First-principles data

[r²SCAN+rVV10] PuHBr4 in No. 2: occupied Br 4p band centre relative to the VBM = -2.81 eV
[r²SCAN+rVV10] cesium actinium selenide (CsAcSe2) in No. 166: occupied Se 4p band centre relative to the VBM = -0.83 eV
[r²SCAN+rVV10] lithium mercury gallium chloride (LiHgGaCl4) in No. 12: occupied Cl 3p band centre relative to the VBM = -3.37 eV
[DFT-r2SCAN] lithium uranium vanadium sulfide (Li2UV2S6) in No. 12: occupied S 3p band centre relative to the VBM = -3.13 eV
[r²SCAN+U+rVV10] Tl2MnBr3Cl in No. 71: occupied Br 4p band centre relative to the VBM = -1.61 eV, 3p orbital population per Cl atom (occupied states) = 5.6, occupied Cl 3p band centre relative to the VBM = -2.58 eV
[r²SCAN+rVV10] calcium lanthanum gold telluride (CaLaAuTe3) in No. 11: occupied Te 5s band centre relative to the VBM = -10.93 eV, 5p orbital population per Te atom (occupied states) = 4.7, occupied Te 5p band centre relative to the VBM = -2.38 eV
[r²SCAN+rVV10] ordered K1.5Li0.5TlI3 in No. 12: occupied I 5p band centre relative to the VBM = -1.31 eV
[r²SCAN+rVV10] LiUBr2Cl4 in No. 5: occupied Cl 3p band centre relative to the VBM = -2.32 eV
[r²SCAN+rVV10] barium bismuth tin sulfide (BaBi2SnS6) in No. 146: occupied Sn 5s band centre relative to the VBM = -8.16 eV, 5p orbital population per Sn atom (occupied states) = 1.9, 3p orbital population per S atom (occupied states) = 4.8, occupied S 3p band centre relative to the VBM = -2.28 eV
[r²SCAN+rVV10] Ga2Br2Cl in No. 2: occupied Cl 3p band centre relative to the VBM = -3.91 eV
[r²SCAN+rVV10] K2GaI3 in Immm: occupied I 5p band centre relative to the VBM = -1.59 eV